Computed values

SnCsAs [P63mc]; optB86b-vdW; net spin moment: 0.00 μB/atom
Nb2Se3 [P21/m]; r²SCAN; formation enthalpy: -1.00 eV atom⁻¹